DFT results

HSE06 hybrid DFT gives Ba on Hf's site next to S on O's site in monoclinic HfO2 (space group P21/c) (remark: Ba_Hf–S_O(+4) may not be converged) a metastable transition level (+4/+3) above E_v of 2.35 eV and a metastable transition level (+4/+3) below E_c of 3.34 eV.